When hcp Al in P63/mmc is calculated with GGA-PBE, the conventional cell volume is 33.16 Å³ and the number of atoms in the cell is 2.
We ran HISS+SOC on Hf2TaNbGe2 in P-4m2 and found that its volume of the conventional unit cell (6 atoms) is 108.4 Å³ and its volume per atom is 18.07 Å³.
We ran r²SCAN on Cd6Ga7Nb3O24 in R-3c and found that its cell volume V (hexagonal axes) is 2906 Å³ and its number of formula units Z is 6.
We ran r2SCAN+rVV10 on LiTl2AgTe4 in I-4 and found that its volume of the unit cell (Z = 2) is 545.0 Å³ and its volume per atom is 34.06 Å³.
We ran SevenNet-l3i5+D3(BJ) (machine-learned potential) on InSiTe3 in P-31m and found that its conventional cell volume (10 atoms) is 307.3 Å³.
When Zr5Ga in P4/mmm is calculated with GGA-PBEsol, the conventional cell volume (6 atoms) is 126.0 Å³ and the volume per atom is 21.00 Å³.
We ran r²SCAN on Zr2MoPd in Fm-3m and found that its unit cell volume (16 atoms) is 293.9 Å³.
We ran r²SCAN on Fe3Ni12Al in P4/mmm and found that its volume of the conventional unit cell (16 atoms) is 174.1 Å³.
We ran r2SCAN+D3(BJ) on Bi2S2Te in C2/m and found that its unit-cell volume is 288.2 Å³ and its number of formula units Z is 2.
When Tl4As3Bi in P-43m is calculated with GAM, the unit cell volume (8 atoms) is 300.7 Å³.
When Ba3Ag2S4 in C2/m is calculated with r2SCAN+rVV10, the unit-cell volume is 471.8 Å³ and the number of formula units Z is 2.
When CaAuAl in P-62m is calculated with PET-OMAD-S (machine-learned potential), the cell volume (Z = 3) is 187.0 Å³ and the volume per atom is 20.78 Å³.
We ran HISS+SOC on Sr4As in Pm-3m and found that its unit-cell volume is 239.3 Å³ and its number of formula units Z is 1.
When MnInAlSe4 in I-4 is calculated with HSEsol, the unit-cell volume is 368.1 Å³, the number of formula units Z is 2 and the volume per atom is 26.29 Å³.
We ran GGA-PBEsol on HfSi (hafnium monosilicide) in Cmmm and found that its unit cell volume (Z = 2) is 67.74 Å³.
We ran r²SCAN on MgAgAlSe3 in Cm and found that its conventional cell volume is 302.1 Å³ and its number of atoms in the cell is 12.
We ran GGA-PBEsol on indium monotelluride-II and found that its unit cell volume (8 atoms) is 233.5 Å³ and its volume per atom is 29.19 Å³.
When Tl2Hg3Te4 in C2/c is calculated with r²SCAN, the unit cell volume (36 atoms) is 1225 Å³.
We ran SevenNet-l3i5 (machine-learned potential) on Sr2HfRuO6 in P4/mmm and found that its cell volume is 133.5 Å³ and its number of formula units Z is 1.
We ran r²SCAN on ideal beta-cristobalite germanium dioxide in Fd-3m and found that its cell volume (Z = 8) is 498.5 Å³.
We ran PET-MAD-S 1.6 (machine-learned potential) on Zn7SeSTe5 in Cm and found that its conventional cell volume (Z = 2) is 734.4 Å³.
We ran r²SCAN on Zn2As2O7 (zinc pyroarsenate) in C2/m and found that its unit cell volume (Z = 2) is 261.6 Å³ and its volume per atom is 11.89 Å³.
We ran r²SCAN on Y2Ni3Zn in Fmmm and found that its unit-cell volume is 850.1 Å³, its number of formula units Z is 8 and its volume per atom is 17.71 Å³.
We ran r²SCAN on NiCuGa in Cm and found that its unit cell volume is 142.0 Å³ and its number of formula units Z is 4.
We ran SevenNet-0 (machine-learned potential) on Sc2SnAs in R-3m and found that its volume of the conventional unit cell (hexagonal axes, 12 atoms) is 275.1 Å³.
When V2Ir3Zn in P4/mmm is calculated with vdW-DF2, the cell volume is 90.84 Å³, the number of formula units Z is 1 and the volume per atom is 15.14 Å³.
We ran GGA-PBEsol on GaAlSb2 in P-4m2 and found that its unit-cell volume is 115.8 Å³ and its number of formula units Z is 1.
When MgCd2Hg2Se5 in I-4m2 is calculated with r²SCAN, the unit cell volume (20 atoms) is 572.9 Å³.
When SbTe3 in C2/m is calculated with r2SCAN+rVV10, the unit cell volume is 808.3 Å³ and the number of formula units Z is 6.
When TlCuZrF7 in Cmcm is calculated with r²SCAN, the cell volume (40 atoms) is 590.4 Å³.
We ran GGA-PBEsol on Ca2Al3Se6 in C2/m and found that its volume of the unit cell is 498.1 Å³ and its number of formula units Z is 2.
We ran r²SCAN on LiLa2Rh2 in P4/mbm and found that its cell volume V is 230.1 Å³, its number of atoms in the cell is 10 and its volume per atom is 23.01 Å³.